Calculated properties

Ba4PdPtI2 (P2/m) was studied in r²SCAN+rVV10, where its formation energy relative to the convex hull equals 0.0 meV/atom, its cohesive energy E_c equals 4.01 eV atom⁻¹, its electronic density of states at the Fermi level N(E_F) equals 0.66 per eV per atom, its bare electronic specific heat coefficient γ equals 12.56 mJ/(mol K²), its ρ equals 5.96 g cm⁻³ and its energy of formation including the spin-orbit interaction equals -1.189 eV atom⁻¹.

Cu3Al co-doped with Pd (9 of 18 Cu sites) and Pb (1 of 6 Al sites) was studied in r2SCAN (remark: it fails the test of stability), where its excess volume relative to the pure elements equals -5.56 %, its formation enthalpy equals -0.4385 eV/atom and its formation energy relative to competing phases equals 0.0588 eV/atom.

BiMn7O12 (C2/m) was studied in r²SCAN+U, where its formation energy relative to the convex hull equals 34 meV/atom, its electronic density of states at the Fermi level N(E_F) equals 0.13 per eV per atom, its bare electronic specific heat coefficient γ equals 6.4 mJ/(mol K²), its ρ equals 6.24 g cm⁻³ and its energy of formation including the spin-orbit interaction equals -1.891 eV atom⁻¹.

Within r2SCAN, Bi3CuO6 (Cmc2_1) is found to have a formation energy relative to the convex hull of 123 meV/atom, a cohesive energy E_c of 3.80 eV atom⁻¹, an electronic density of states at the Fermi level N(E_F) of 0.28 per eV per atom, a bare electronic specific heat coefficient γ of 6.7 mJ/(mol K²), a ρ of 8.99 g cm⁻³ and an energy of formation including the spin-orbit interaction of -0.885 eV atom⁻¹.

Within r2SCAN, Y2IrPd (Fm-3m) is found to have a formation energy relative to the convex hull of 0.0 meV/atom, a cohesive energy E_c of 5.79 eV atom⁻¹, an electronic density of states at the Fermi level N(E_F) of 0.46 per eV per atom, a bare electronic specific heat coefficient γ of 4.32 mJ/(mol K²), a ρ of 9.63 g cm⁻³ and an energy of formation including the spin-orbit interaction of -0.909 eV atom⁻¹.

Within PBEsol+DMFT, Ni4CuSe8 (F-43m) is found to have a Sommerfeld coefficient of 23.41 mJ/(mol K²).

Within PBEsol+DMFT, Zr5VC2N4 (P-6m2) is found to have a Sommerfeld coefficient of 6.80 mJ/(mol K²).

ScMo2Al (F-43m) was studied in r2SCAN, where its formation energy relative to the convex hull equals 70 meV/atom, its cohesive energy E_c equals 4.92 eV atom⁻¹, its electronic density of states at the Fermi level N(E_F) equals 0.04 per eV per atom, its bare electronic specific heat coefficient γ equals 0.40 mJ/(mol K²) and its ρ equals 6.64 g cm⁻³.

CoTaTe3 (P2_1/m) was studied in r²SCAN+rVV10, where its formation energy relative to the convex hull equals 44 meV/atom, its cohesive energy E_c equals 4.47 eV atom⁻¹, its electronic density of states at the Fermi level N(E_F) equals 0.35 per eV per atom, its bare electronic specific heat coefficient γ equals 4.15 mJ/(mol K²), its ρ equals 8.00 g cm⁻³ and its energy of formation including the spin-orbit interaction equals -0.294 eV atom⁻¹.

Within PBEsol+DMFT, CrIr3 (Pm-3m) (-1.5% biaxial strain in the (110) plane) is found to have a Sommerfeld coefficient of 16.200 mJ/(mol K²).

Sc2SnC (R-3m) was studied in r2SCAN, where its formation energy relative to the convex hull equals 10 meV/atom, its cohesive energy E_c equals 5.51 eV atom⁻¹, its electronic density of states at the Fermi level N(E_F) equals 0.37 per eV per atom, its bare electronic specific heat coefficient γ equals 3.52 mJ/(mol K²), its ρ equals 5.01 g cm⁻³ and its energy of formation including the spin-orbit interaction equals -0.776 eV atom⁻¹.

Within r²SCAN+rVV10, CdIn4As4Se (R3m) is found to have a vib. entropy (50 K) of 71 J/(mol K), a vib. entropy (100 K) of 165 J/(mol K), a vib. entropy (200 K) of 305 J/(mol K), a vib. entropy (298 K) of 398 J/(mol K), a vib. entropy (600 K) of 568 J/(mol K) and a vib. entropy (1000 K) of 694 J/(mol K).

CeCu2Al5 (Immm) was studied in r2SCAN, where its formation energy relative to the convex hull equals 0.0 meV/atom, its cohesive energy E_c equals 4.11 eV atom⁻¹, its electronic density of states at the Fermi level N(E_F) equals 0.32 per eV per atom, its bare electronic specific heat coefficient γ equals 6.00 mJ/(mol K²) and its ρ equals 4.84 g cm⁻³.

Within r2SCAN, Sc2InAl2 (Cmmm) is found to have a formation energy relative to the convex hull of 15 meV/atom, a cohesive energy E_c of 4.05 eV atom⁻¹, an electronic density of states at the Fermi level N(E_F) of 0.55 per eV per atom, a bare electronic specific heat coefficient γ of 6.55 mJ/(mol K²) and a ρ of 4.33 g cm⁻³.

Within PBEsol+DMFT, NaNiTl2F6 (I4/mmm) is found to have a Sommerfeld coefficient of 7.33 mJ/(mol K²).

ScMgPt (Pnma) was studied in r2SCAN, where its formation energy relative to the convex hull equals 0.0 meV/atom, its cohesive energy E_c equals 4.76 eV atom⁻¹, its electronic density of states at the Fermi level N(E_F) equals 0.48 per eV per atom, its bare electronic specific heat coefficient γ equals 3.36 mJ/(mol K²), its ρ equals 7.73 g cm⁻³ and its energy of formation including the spin-orbit interaction equals -0.939 eV atom⁻¹.